First-principles data

At the r2SCAN level, Zr$_{3}$ScF$_{15}$ (R$\bar{3}$c) shows an isochoric heat capacity (50 K) of 53 J/(mol K), an isochoric heat capacity (100 K) of 165 J/(mol K), an isochoric heat capacity (200 K) of 323 J/(mol K), an isochoric heat capacity (298 K) of 391 J/(mol K), an isochoric heat capacity (600 K) of 450 J/(mol K) and an isochoric heat capacity (1000 K) of 466 J/(mol K).

According to r2SCAN, Co$_{2}$Ti$_{3}$Zr$_{4}$ (C2/m) has an energy above hull of 101 meV/atom, a cohesive energy of 5.22 eV/atom, a states at Fermi level of 0.92 per eV per atom, an unenhanced Sommerfeld coefficient of 19.53 mJ/(mol K²) and a density of 6.21 g/cm³.

At the r2SCAN level, Sr5Ga6O14 (P21/c) shows a vibrational entropy (50 K) of 50 J/(mol K), a vibrational entropy (100 K) of 165 J/(mol K), a vibrational entropy (200 K) of 388 J/(mol K), a vibrational entropy (298 K) of 568 J/(mol K), a vibrational entropy (600 K) of 948 J/(mol K) and a vibrational entropy (1000 K) of 1252 J/(mol K).

According to r2SCAN, ScRhCu2 (I4/mmm) has an energy above hull of 69 meV/atom, a cohesive energy of 4.78 eV/atom, a states at Fermi level of 0.27 per eV per atom, an unenhanced Sommerfeld coefficient of 2.52 mJ/(mol K²) and a density of 8.20 g/cm³.

At the r2SCAN+rVV10 level, K3AgTe4 (Immm) shows an energy above hull of 96 meV/atom, a cohesive energy of 2.71 eV/atom, a states at Fermi level of 0.30 per eV per atom, an unenhanced Sommerfeld coefficient of 5.60 mJ/(mol K²), a density of 3.96 g/cm³ and a formation energy with spin-orbit coupling of -0.718 eV/atom.

At the r2SCAN level, CuAg$_{2}$SbS$_{4}$ (I$\bar{4}$2m) shows a vibrational entropy (50 K) of 59.2 J/(mol K), a vibrational entropy (100 K) of 128.0 J/(mol K), a vibrational entropy (200 K) of 232.8 J/(mol K), a vibrational entropy (298 K) of 304.8 J/(mol K), a vibrational entropy (600 K) of 439.2 J/(mol K) and a vibrational entropy (1000 K) of 540.0 J/(mol K).

At the r2SCAN level, Zn$_{2}$Mg$_{3}$ (Immm) shows an energy above hull of 39 meV/atom, a cohesive energy of 1.68 eV/atom, a states at Fermi level of 0.27 per eV per atom, an unenhanced Sommerfeld coefficient of 3.20 mJ/(mol K²) and a density of 3.55 g/cm³.

At the r2SCAN level, Pt3Ag2 (P-3m1) shows an energy above hull of 29 meV/atom, a cohesive energy of 4.59 eV/atom, a states at Fermi level of 0.68 per eV per atom, an unenhanced Sommerfeld coefficient of 8.00 mJ/(mol K²), a density of 16.73 g/cm³ and a formation energy with spin-orbit coupling of -0.028 eV/atom.

According to PBEsol+DMFT, Lu2Pd2Si (Immm) has an electronic heat capacity coefficient γ of 6.830 mJ/(mol K²).

At the r2SCAN, harmonic level, TiMo2N4 (Pnnm) shows a ratio of the lowest phonon gap's upper edge to its lower (1 if there is no gap) by r2SCAN of 1.17, a zero-point energy by r2SCAN of 84.2 meV per atom and a vibrational entropy at 298 K by r2SCAN of 91.7 J/(mol K).

At the r2SCAN+rVV10 level, AgInGa4Te8 (C2) shows a vibrational entropy (50 K) of 116 J/(mol K), a vibrational entropy (100 K) of 266 J/(mol K), a vibrational entropy (200 K) of 473 J/(mol K), a vibrational entropy (298 K) of 606 J/(mol K), a vibrational entropy (600 K) of 846 J/(mol K) and a vibrational entropy (1000 K) of 1023 J/(mol K).

According to r2SCAN, Ca2Zn4InAl3 (P-4m2) has an energy above hull of 63 meV/atom, a cohesive energy of 2.61 eV/atom, a states at Fermi level of 0.34 per eV per atom, an unenhanced Sommerfeld coefficient of 7.9 mJ/(mol K²) and a density of 4.45 g/cm³.

According to r2SCAN, Al$_{8}$V$_{5}$ (Fmm2) has a cohesive energy of 4.31 eV/atom, a states at Fermi level of 0.23 per eV per atom, an unenhanced Sommerfeld coefficient of 7.2 mJ/(mol K²) and a density of 3.98 g/cm³. In the lab, Al8V5 (gamma-brass, Cu5Zn8 type, I-43m) shows a density of 3.97 g/cm³ (single crystal).

At the r2SCAN level, Au$_{2}$Sc$_{2}$Y (P4/mbm) shows an energy above hull of 119 meV/atom, a cohesive energy of 4.50 eV/atom, a states at Fermi level of 1.23 per eV per atom, an unenhanced Sommerfeld coefficient of 14.55 mJ/(mol K²), a density of 8.58 g/cm³ and a formation energy with spin-orbit coupling of -0.733 eV/atom.

At the r2SCAN+rVV10 level, C$_{12}$H$_{8}$MnN$_{10}$ (P$\bar{1}$) shows a vibrational entropy (50 K) of 68 J/(mol K), a vibrational entropy (100 K) of 167 J/(mol K), a vibrational entropy (200 K) of 322 J/(mol K), a vibrational entropy (298 K) of 450 J/(mol K), a vibrational entropy (600 K) of 753 J/(mol K) and a vibrational entropy (1000 K) of 1051 J/(mol K).

At the r2SCAN level, La$_{3}$B$_{2}$N$_{4}$ (Immm) shows an isochoric heat capacity (50 K) of 30.6 J/(mol K), an isochoric heat capacity (100 K) of 76.5 J/(mol K), an isochoric heat capacity (200 K) of 131.4 J/(mol K), an isochoric heat capacity (298 K) of 162.9 J/(mol K), an isochoric heat capacity (600 K) of 201.6 J/(mol K) and an isochoric heat capacity (1000 K) of 215.1 J/(mol K).